monoclinic CaBi3Se6 (P21/m)
functional: r²SCAN+rVV10
E_above_hull: 87 meV/atom
atomisation energy per atom: 3.32 eV/atom
electronic density of states at the Fermi level N(EF): 0.38 per eV per atom
Sommerfeld constant without mass enhancement: 9.0 mJ/(mol K²)
theoretical density: 6.68 g/cm3
formation energy with SOC: -0.630 eV/atom

ScNi2Zn (Fm-3m)
functional: r²SCAN
E_above_hull: 48 meV/atom
atomisation energy per atom: 4.10 eV/atom
electronic density of states at the Fermi level N(EF): 0.69 per eV per atom
Sommerfeld constant without mass enhancement: 6.48 mJ/(mol K²)
theoretical density: 7.08 g/cm3

orthorhombic La3Mg3Ga8 (Immm)
functional: r²SCAN
E_above_hull: 24 meV/atom
atomisation energy per atom: 3.40 eV/atom
electronic density of states at the Fermi level N(EF): 0.38 per eV per atom
Sommerfeld constant without mass enhancement: 12.5 mJ/(mol K²)
theoretical density: 5.80 g/cm3

monoclinic Sr2Ni2In (C2/c)
functional: r²SCAN
E_above_hull: 93 meV/atom
atomisation energy per atom: 3.22 eV/atom
electronic density of states at the Fermi level N(EF): 0.52 per eV per atom
Sommerfeld constant without mass enhancement: 6.20 mJ/(mol K²)
theoretical density: 5.72 g/cm3

rhombohedral Ti2InS (R3m)
functional: r²SCAN
E_above_hull: 80 meV/atom
atomisation energy per atom: 4.56 eV/atom
electronic density of states at the Fermi level N(EF): 0.81 per eV per atom
Sommerfeld constant without mass enhancement: 7.64 mJ/(mol K²)
theoretical density: 5.70 g/cm3

orthorhombic Y3ZrSb4 (Cmmm)
functional: r²SCAN+rVV10
E_above_hull: 36 meV/atom
atomisation energy per atom: 5.00 eV/atom
electronic density of states at the Fermi level N(EF): 0.28 per eV per atom
Sommerfeld constant without mass enhancement: 5.28 mJ/(mol K²)
theoretical density: 6.25 g/cm3
formation energy with SOC: -1.229 eV/atom

Th7Pb (Fm-3m)
functional: r²SCAN
E_above_hull: 44 meV/atom
atomisation energy per atom: 5.65 eV/atom
electronic density of states at the Fermi level N(EF): 1.42 per eV per atom
Sommerfeld constant without mass enhancement: 26.72 mJ/(mol K²)
theoretical density: 12.18 g/cm3
formation energy with SOC: -0.094 eV/atom

tetragonal La2PdPt3Sb4 (P-4m2)
functional: r²SCAN
E_above_hull: 13 meV/atom
atomisation energy per atom: 4.91 eV/atom
electronic density of states at the Fermi level N(EF): 0.28 per eV per atom
Sommerfeld constant without mass enhancement: 6.5 mJ/(mol K²)
theoretical density: 10.51 g/cm3
formation energy with SOC: -0.966 eV/atom

tetragonal Sc3AuO (P4/mbm)
functional: r²SCAN
E_above_hull: 36 meV/atom
atomisation energy per atom: 5.42 eV/atom
electronic density of states at the Fermi level N(EF): 0.45 per eV per atom
Sommerfeld constant without mass enhancement: 5.35 mJ/(mol K²)
theoretical density: 6.98 g/cm3
formation energy with SOC: -1.775 eV/atom

cubic CaRhCu4 (F-43m)
functional: r²SCAN
E_above_hull: 95 meV/atom
atomisation energy per atom: 3.93 eV/atom
electronic density of states at the Fermi level N(EF): 0.39 per eV per atom
Sommerfeld constant without mass enhancement: 5.52 mJ/(mol K²)
theoretical density: 7.81 g/cm3

Mn2Pd2Pt (Immm)
functional: r²SCAN
E_above_hull: 35 meV/atom
atomisation energy per atom: 4.61 eV/atom
electronic density of states at the Fermi level N(EF): 0.41 per eV per atom
Sommerfeld constant without mass enhancement: 4.85 mJ/(mol K²)
theoretical density: 11.6 g/cm3
formation energy with SOC: -0.529 eV/atom

Ca2SnSbN (P4/mmm)
functional: r²SCAN
E_above_hull: 123 meV/atom
atomisation energy per atom: 3.72 eV/atom
electronic density of states at the Fermi level N(EF): 0.21 per eV per atom
Sommerfeld constant without mass enhancement: 2.50 mJ/(mol K²)
theoretical density: 4.96 g/cm3
formation energy with SOC: -0.762 eV/atom

tetragonal LaZrGe (P4/nmm)
functional: r²SCAN
E_above_hull: 41 meV/atom
atomisation energy per atom: 5.25 eV/atom
electronic density of states at the Fermi level N(EF): 0.70 per eV per atom
Sommerfeld constant without mass enhancement: 4.92 mJ/(mol K²)
theoretical density: 6.45 g/cm3

orthorhombic AgMnSnSe4 (Imma)
functional: r²SCAN
E_above_hull: 10 meV/atom
atomisation energy per atom: 3.27 eV/atom
electronic density of states at the Fermi level N(EF): 0.32 per eV per atom
Sommerfeld constant without mass enhancement: 5.25 mJ/(mol K²)
theoretical density: 5.83 g/cm3
formation energy with SOC: -0.489 eV/atom

orthorhombic Y5Ru2In2 (Cmce)
functional: r²SCAN
E_above_hull: 86 meV/atom
atomisation energy per atom: 4.63 eV/atom
electronic density of states at the Fermi level N(EF): 0.68 per eV per atom
Sommerfeld constant without mass enhancement: 14.49 mJ/(mol K²)
theoretical density: 6.29 g/cm3

hexagonal Sc2Co3Al (P63/mmc)
functional: r²SCAN
E_above_hull: 0.0 meV/atom
atomisation energy per atom: 4.69 eV/atom
electronic density of states at the Fermi level N(EF): 0.71 per eV per atom
Sommerfeld constant without mass enhancement: 10.02 mJ/(mol K²)
theoretical density: 5.55 g/cm3

rhombohedral Hf3Rh4In (R-3m)
functional: r²SCAN
E_above_hull: 25 meV/atom
atomisation energy per atom: 6.29 eV/atom
electronic density of states at the Fermi level N(EF): 0.62 per eV per atom
Sommerfeld constant without mass enhancement: 11.60 mJ/(mol K²)
theoretical density: 12.87 g/cm3
formation energy with SOC: -0.889 eV/atom

Pd4AgB (Immm)
functional: r²SCAN
E_above_hull: 79 meV/atom
atomisation energy per atom: 4.38 eV/atom
electronic density of states at the Fermi level N(EF): 0.29 per eV per atom
Sommerfeld constant without mass enhancement: 4.08 mJ/(mol K²)
theoretical density: 10.64 g/cm3

tetragonal LaRhPtP2 (P4/nmm)
functional: r²SCAN
E_above_hull: 71 meV/atom
atomisation energy per atom: 5.55 eV/atom
electronic density of states at the Fermi level N(EF): 0.38 per eV per atom
Sommerfeld constant without mass enhancement: 4.55 mJ/(mol K²)
theoretical density: 9.44 g/cm3
formation energy with SOC: -1.177 eV/atom

monoclinic La4PdTe3 (P2/c)
functional: r²SCAN+rVV10
E_above_hull: 46 meV/atom
atomisation energy per atom: 5.15 eV/atom
electronic density of states at the Fermi level N(EF): 0.59 per eV per atom
Sommerfeld constant without mass enhancement: 11.04 mJ/(mol K²)
theoretical density: 6.66 g/cm3
formation energy with SOC: -1.537 eV/atom

Ca2AgGe2 (C2/m)
functional: r²SCAN
E_above_hull: 9 meV/atom
atomisation energy per atom: 3.57 eV/atom
electronic density of states at the Fermi level N(EF): 0.32 per eV per atom
Sommerfeld constant without mass enhancement: 3.80 mJ/(mol K²)
theoretical density: 4.83 g/cm3

tetragonal RhAuSn4 (P4/mmm)
functional: r²SCAN
E_above_hull: 24 meV/atom
atomisation energy per atom: 3.88 eV/atom
electronic density of states at the Fermi level N(EF): 0.33 per eV per atom
Sommerfeld constant without mass enhancement: 4.74 mJ/(mol K²)
theoretical density: 9.30 g/cm3
formation energy with SOC: -0.230 eV/atom

orthorhombic Ni2PdB (Cmcm)
functional: r²SCAN
E_above_hull: 49 meV/atom
atomisation energy per atom: 5.10 eV/atom
electronic density of states at the Fermi level N(EF): 0.59 per eV per atom
Sommerfeld constant without mass enhancement: 5.60 mJ/(mol K²)
theoretical density: 9.49 g/cm3

Rh3CuB2 (C2/m)
functional: r²SCAN
E_above_hull: 72 meV/atom
atomisation energy per atom: 5.68 eV/atom
electronic density of states at the Fermi level N(EF): 0.44 per eV per atom
Sommerfeld constant without mass enhancement: 6.24 mJ/(mol K²)
theoretical density: 9.96 g/cm3

monoclinic Fe2Co3 (C2/m)
functional: r²SCAN
E_above_hull: 66 meV/atom
atomisation energy per atom: 4.81 eV/atom
electronic density of states at the Fermi level N(EF): 0.58 per eV per atom
Sommerfeld constant without mass enhancement: 6.90 mJ/(mol K²)
theoretical density: 8.48 g/cm3

rhombohedral MnCu6Au12 (R-3)
functional: r²SCAN
E_above_hull: 27 meV/atom
atomisation energy per atom: 3.62 eV/atom
electronic density of states at the Fermi level N(EF): 0.26 per eV per atom
Sommerfeld constant without mass enhancement: 11.8 mJ/(mol K²)
theoretical density: 15.64 g/cm3
formation energy with SOC: -0.076 eV/atom

orthorhombic Sr2Zn2Al (Immm)
functional: r²SCAN
E_above_hull: 0.0 meV/atom
atomisation energy per atom: 2.28 eV/atom
electronic density of states at the Fermi level N(EF): 0.59 per eV per atom
Sommerfeld constant without mass enhancement: 6.95 mJ/(mol K²)
theoretical density: 4.18 g/cm3

rhombohedral GdAl3 (R-3m)
functional: r²SCAN
E_above_hull: 11 meV/atom
atomisation energy per atom: 4.14 eV/atom
electronic density of states at the Fermi level N(EF): 0.33 per eV per atom
Sommerfeld constant without mass enhancement: 3.08 mJ/(mol K²)
theoretical density: 5.04 g/cm3
expt.: GdAl3 (hexagonal, P63/mmc): density 4.96 g/cm³

ScHf2Ti3N6 (C2/m)
functional: r²SCAN
E_above_hull: 35 meV/atom
atomisation energy per atom: 6.92 eV/atom
electronic density of states at the Fermi level N(EF): 0.36 per eV per atom
Sommerfeld constant without mass enhancement: 10.3 mJ/(mol K²)
theoretical density: 8.29 g/cm3
formation energy with SOC: -1.959 eV/atom

orthorhombic La5Sb2Te2 (Cmce)
functional: r²SCAN+rVV10
E_above_hull: 80 meV/atom
atomisation energy per atom: 4.99 eV/atom
electronic density of states at the Fermi level N(EF): 0.69 per eV per atom
Sommerfeld constant without mass enhancement: 14.67 mJ/(mol K²)
theoretical density: 6.75 g/cm3
formation energy with SOC: -1.461 eV/atom

tetragonal Pu5Ru3 (I4/mcm)
functional: r²SCAN
E_above_hull: 3 meV/atom
atomisation energy per atom: 4.62 eV/atom
electronic density of states at the Fermi level N(EF): 1.59 per eV per atom
Sommerfeld constant without mass enhancement: 29.92 mJ/(mol K²)
theoretical density: 14.44 g/cm3
formation energy with SOC: -0.273 eV/atom
expt.: density 14.8 g/cm³ (W5Si3 type)

rhombohedral Y3Pd2 (R-3)
functional: r²SCAN
E_above_hull: 13 meV/atom
atomisation energy per atom: 4.84 eV/atom
electronic density of states at the Fermi level N(EF): 1.03 per eV per atom
Sommerfeld constant without mass enhancement: 12.20 mJ/(mol K²)
theoretical density: 6.49 g/cm3